DFT results

We ran r²SCAN on the F–O exchange defect in Bi₇O₅F₁₁ (C2) (charge: 0) and found that its energy cost of swapping two nearby atoms is 0.44 eV.
When the N–O exchange defect in Ti₃O₃N₂ (Cmcm) (charge: 0) is calculated with r²SCAN, the energy cost of swapping two nearby atoms is -0.17 eV.
We ran r²SCAN on the Ge–Sc exchange defect in Sc₅Ge₃ (P6₃/mcm) (charge: 0) and found that its energy cost of swapping two nearby atoms is 5.25 eV.
When the Sn–Zn exchange defect in ScZn₂Sn (P4/mmm) (charge: 0) is calculated with r²SCAN, the energy cost of swapping two nearby atoms is 0.37 eV.
We ran r2SCAN+U on the calcium–vanadium anti-site defect pair in Ca₂V₃O₈ (C2/m) (charge: 0) and found that its energy cost of swapping two nearby atoms is 2.57 eV.
We ran r²SCAN on the Ga–Sn exchange defect in Ga₄SnO₈ (C2/m) (charge: 0) and found that its energy cost of swapping two nearby atoms is 0.32 eV.
When the Ge–W exchange defect in WGe₂ (Pnma) (charge: 0) is calculated with r²SCAN, the energy cost of swapping two nearby atoms is 3.88 eV.
When the As–Co exchange defect in CoAs₂O₆ (P-31m) (charge: 0) is calculated with r2SCAN+U, the energy cost of swapping two nearby atoms is 4.30 eV.
We ran r²SCAN on the B–Sr exchange defect in Sr₅(BO₃)₃F (Pnma) (charge: 0) (remark: ends as another defect, in which an exchanged atom lies far from the site that it was given) and found that its energy cost of swapping two nearby atoms is 5.09 eV.
When the Ga–Ti exchange defect in MAX-phase Ti₂GaC (charge: 0) is calculated with r²SCAN, the energy cost of swapping two nearby atoms is 4.50 eV.
When the Mn–Sb exchange defect in Cu2Sb-type Mn₂Sb (charge: 0) is calculated with r²SCAN, the energy cost of swapping two nearby atoms is 2.44 eV.
We ran r2SCAN+rVV10 on Ga and In on each other's sites in InGa3Sb4 (P-43m) (charge: 0) and found that its energy cost of swapping two nearby atoms is -0.10 eV.
We ran r²SCAN on Ge and Ti on each other's sites in Ti3Ge (I-4) (charge: 0) and found that its energy cost of swapping two nearby atoms is 2.16 eV.
We ran r²SCAN on O and Sb on each other's sites in Sb2O3 (Pccn) (charge: 0) (remark: ends as another defect, in which an exchanged atom lies far from the site that it was given) and found that its energy cost of swapping two nearby atoms is 2.59 eV.
When the Pd–Sn exchange defect in YPdSn (Pnma) (charge: 0) is calculated with r²SCAN, the energy cost of swapping two nearby atoms is 1.71 eV.
When Al and Ti on each other's sites in Ti3AlN (Pm-3m) (charge: 0) is calculated with r²SCAN, the energy cost of swapping two nearby atoms is 1.55 eV.